Computed values

At the DFT-PBEsol level, Fe2Ir4Cu3 (C2/m) shows a unit cell volume of 227.0 Å³ and a number of atoms in the cell of 18.

At the PET-OMAD-S (machine-learned potential) level, Ca2C (Fm-3m) shows a unit cell volume of 236.9 Å³ and a number of atoms in the cell of 12.

According to DFT (r2SCAN), zirconium monosulfide (P63/mmc) has a unit cell volume of 70.85 Å³, a number of formula units Z of 2 and a volume per atom of 17.71 Å³.

At the MACE-MPA-0 (machine-learned potential) level, Mg2HgSTe2 (Imm2) shows a unit cell volume (Z = 2) of 381.3 Å³.

At the DFT-PBEsol level, PbCaTe2 (P4/mmm) shows a unit cell volume (Z = 1) of 129.7 Å³.

At the PET-MAD-S 1.6 (machine-learned potential) level, TiGe (P63/mmc) shows a unit cell volume of 86.98 Å³, a number of formula units Z of 2 and a volume per atom of 21.75 Å³.

According to SevenNet-l3i5 (machine-learned potential), Zr2TiPd3GeSi2 (Imm2) has a unit cell volume of 334.7 Å³ and a number of atoms in the cell of 18.

According to DFT (r2SCAN), La4Lu2IrTe2 (Amm2) has a unit cell volume of 523.0 Å³ and a number of atoms in the cell of 18.